First-principles data

Calculations on Pd₂AuAgSn (space group P3m1, trigonal) with PET-MAD-S 1.6 (machine-learned potential) yield a unit cell volume of 95.02 Å³ and a number of formula units Z of 1.